Computed values

Q: What does DFT-r2SCAN give for CaBi2ZrS6 (P21/c)?
A: The volume of the conventional unit cell is 1017 Å³ and the number of formula units Z is 4.

Task: estimate the PET-MAD-S 1.6 (machine-learned potential) result for platinum palladium phosphide (PtPd₃P) (#12).
Answer: volume of the conventional unit cell 303.7 Å³ and number of atoms in the cell 20

Q: What does PBE+D3(BJ) give for purple plague (AuAl₂) (#225)?
A: The volume of the conventional unit cell is 215.1 Å³ and the number of formula units Z is 4.

Task: estimate the EAM (force field) result for intermetallic NiPt₂ (#139).
Answer: volume of the conventional unit cell (6 atoms) 80.66 Å³

Task: estimate the DFT-r2SCAN result for calcium zinc rhodium oxide (Ca₂ZnRhO₅) (#36).
Answer: volume of the conventional unit cell (Z = 4) 414.0 Å³ and volume per atom 11.50 Å³

Task: estimate the DFT-r2SCAN result for EuAgP₄O₁₂ (#14).
Answer: volume of the conventional unit cell (72 atoms) 940.3 Å³ and volume per atom 13.06 Å³

Q: What does PET-OMAD-S (machine-learned potential) give for defect chalcopyrite CdIn₂Se₄?
A: The volume of the conventional unit cell (14 atoms) is 394.9 Å³ and the volume per atom is 28.20 Å³.

Task: estimate the DFT-PBEsol result for intermetallic Ag₆CdAl (#123).
Answer: volume of the conventional unit cell 134.2 Å³ and number of atoms in the cell 8

Task: estimate the PET-OMat-S (machine-learned potential) result for zirconium indium nitride (Zr₂InN) (#194).
Answer: volume of the conventional unit cell (Z = 2) 141.5 Å³

Task: estimate the DFT-r2SCAN result for scandium cobalt gold carbide (Sc₂CoAuC) (#123).
Answer: volume of the conventional unit cell 76.60 Å³, number of formula units Z 1 and volume per atom 15.32 Å³

Task: estimate the DFT-r2SCAN result for Rb₂GeBr₆ (#225).
Answer: volume of the conventional unit cell 1176 Å³ and number of atoms in the cell 36

Task: estimate the DFT (LDA) result for indium lithium oxide (InLiO) (#123).
Answer: volume of the conventional unit cell 37.78 Å³ and number of atoms in the cell 3